Crystal & Symmetry & System & Theory & Remark & Result \\
\hline
Al2Ti7O15 & C2/m, #12 & - & r²SCAN+DMFT at 600 K & - & magnetic ions' share of the states at the poorer edge of the gap by DMFT, taken as 0 if there is no gap or a wide band sets it 0.00 % \\
Ga2AlAsTe3 & Cm & - & r²SCAN and r²SCAN+rVV10 & - & static permittivity 12 \\
Ba2LaBiO6 & C2/m & (100) surface, ending in O over 2 Ba, from the bulk band edges & DFT (r2SCAN) & - & surface ionization energy 4.5 eV \\
C9H16CuN2O7 & P-1 & - & r²SCAN+rVV10 & - & energy above hull 135 meV/atom; cohesive energy 4.57 eV/atom; density 1.76 g/cm³ \\
V3Co2 & C2/c & - & hybrid DFT (HSE06) & - & energy of formation 0.3 eV per atom \\
BiIn2Te4 & P4/nnc & at 600 K & r²SCAN+rVV10 & - & median free path (heat carriers) 24 nm; median speed (heat carriers) 1.3 km/s; median lifetime (heat carriers) 20 ps \\
Cs2MnW3O12 & R-3m, #166 & - & r²SCAN+U & - & hole mass (in the ab plane) 2.8 m_e; hole mass (along c) 4.8 m_e \\
La2Ir4Ga3Sb & P-4m2 & - & DFT (r2SCAN) & - & absorption of a small sphere in water (400 to 700 nm) 16 μm²/μm³; absorption of a small sphere in water (700 to 1350 nm) 4.6 μm²/μm³ \\
ScIr4CuGa2 & P4/mmm, #123 & - & DFT (r2SCAN) & - & electrons per atom (filled shells, Ga 4s) 1.1; band centre from the Fermi level (filled shells, Ga 4s) -7.70 eV; electrons per atom (filled shells, Ga 4p) 2.4; band centre from the Fermi level (filled shells, Ga 4p) -4.29 eV \\
Nb2RhAl3 & P6_3/mmc, #194 & - & DFT (r2SCAN) & - & density 6.652 g/cm³; mean distance to the nearest neighbour 2.597 Å; lattice constant a 5.198 Å; lattice constant c 7.887 Å; mean distance from Rh to its 6 nearest neighbours 2.493 Å \\
Al2GaSbAs2 & P1, #1 & - & DFT (LDA) & - & volume 24 Å³ per atom \\
Nb4ZnGeC2 & P-6m2 & - & DFT (r2SCAN) & - & states at the Fermi level per eV per atom of its element (Nb 4d) 0.71; states at the Fermi level per eV per atom of its element (Zn 3d) 0.020; states at the Fermi level per eV per atom of its element (Ge 4s) 0.006; states at the Fermi level per eV per atom of its element (Ge 4p) 0.42; states at the Fermi level per eV per atom of its element (C 2p) 0.046 \\
TiNbWAl & I4/mmm, #139 & - & DFT (r2SCAN) & - & density 8.854 g/cm³; mean distance to the nearest neighbour 2.765 Å; lattice constant a 4.640 Å; lattice constant c 12.25 Å; mean distance from Ti to its 14 nearest neighbours 2.964 Å; mean distance from Nb to its 14 nearest neighbours 2.963 Å \\
PrCd3P3 & P6_3/mmc, #194 & - & DFT (r2SCAN) & - & electron mass (in the ab plane) 0.47 m_e; electron mass (along c) 0.85 m_e \\
LaNi2SnSb & P4/nmm, #129 & - & DFT (r2SCAN) & - & permittivity at 633 nm (ε1) -0.62; permittivity at 633 nm (ε2) 15 \\
BaSr2ZnSi2O8 & P-3m1, #164 & - & r²SCAN+rVV10 & - & volume 13 Å³ per atom \\
Sr3Fe2O7 & I4/mmm, #139 & - & r²SCAN+U & - & rms displacement at 298 K (Sr, c) 0.068 Å; rms displacement at 298 K (Sr, perpendicular to c) 0.076 Å; rms displacement at 298 K (Fe, c) 0.060 Å; rms displacement at 298 K (Fe, perpendicular to c) 0.054 Å; rms displacement at 298 K (O, c) 0.085 Å; rms displacement at 298 K (O, perpendicular to c) 0.085 Å \\
Rb2UHfO6 & Fm-3m, #225 & - & DFT (r2SCAN) & - & energy above hull 30 meV/atom; cohesive energy 6.14 eV/atom; density 7.61 g/cm³; formation energy with spin-orbit coupling -3.124 eV/atom \\
MnCr3(PO4)6 & P1, #1 & - & r²SCAN+U & - & magnetisation 0.20 T \\
MgIr2Cu & C2/m, #12 & - & DFT (r2SCAN) & - & elastic constant (C11) 336 GPa; elastic constant (C12) 109 GPa; elastic constant (C13) 121 GPa; elastic constant (C22) 377 GPa; elastic constant (C23) 167 GPa; elastic constant (C33) 286 GPa \\
eulytite-type Bi4Ge3O12 & - & F substitutional on O (F(O)), in the growth that favours it most & r²SCAN with HSE06 band edges & further charges may be stable & formation energy with Fermi level at valence band top (charge +1) -1.89 eV; formation energy with Fermi level at valence band top (charge 0) 2.02 eV; formation energy with Fermi level at valence band top (charge -1) 4.36 eV \\
Sc5Pd2Al4 & Pbam, #55 & - & DFT (r2SCAN) & - & states at the Fermi level 0.60 per eV per atom \\
ZrRuB4 & Pbam, #55 & - & DFT (r2SCAN) & - & interband ε2 (3 eV) 15; interband ε2 (5 eV) 9.9 \\
CrH2P3O10 & P21/c & - & r²SCAN+U & without LO-TO splitting & top optical phonon 3490 cm⁻¹ \\
In3V2F9 & R-3c, #167 & - & r²SCAN+U shifted to the HSE06 gap & - & refractive index at long wavelengths 1.77; electronic permittivity 3.13; refractive index at 589 nm 1.81; birefringence at long wavelengths 0.013; birefringence at 589 nm 0.011; Abbe number 25 \\
Ag2Co2US6 & C2/m & - & DFT (r2SCAN) & - & states at the Fermi level 0.17 per eV per atom \\
MgCo2In5 & P4_2/m, #84 & - & r²SCAN + spin-orbit coupling & - & spin magnetisation 0.07 T \\
GaGeTe & R-3m & at 600 K & r²SCAN+rVV10 & - & median free path (heat carriers) 49 nm; median speed (heat carriers) 1.9 km/s; median lifetime (heat carriers) 25 ps \\
AgCu2PTe4 & P1, #1 & - & PET-OMat-S (machine-learned potential) & - & energy of formation 0.0 eV per atom \\
Nb3P & I-4, #82 & (101) surface plane, top layer 2 Nb, then NbP & DFT (r2SCAN) & - & work function 3.9 eV \\
RbTlFeCl5 & C2/c, #15 & - & r²SCAN+U+rVV10 & - & field gradient Vzz (Rb) -5.95 ×10²¹ V/m²; field gradient's asymmetry (Rb) 0.17; quadrupole coupling size (Rb) 19.2 MHz; highest NQR line (Rb) 9.64 MHz; field gradient Vzz (Tl) -27.7 ×10²¹ V/m²; field gradient's asymmetry (Tl) 0.30 \\
CaSc4Pd5 & P4/mmm, #123 & - & DFT (r2SCAN) & - & width of hyperbolic range 0.00 eV; mean interband ε2 from 800 to 2500 nm 28 \\